Calculated properties

When a substitutionally disordered alloy of MgSi(P1−xAsx)2 (x = 0.75) in I-42d is calculated with HSE06, the calculated energy gap including spin-orbit interaction is 1.79 eV and the calculated bowing parameter b of the energy gap is 0.19 eV.
We ran r²SCAN on trigonal CaLaOsO6 in P312 and found that its calculated energy gap including spin-orbit interaction is 0.00 eV.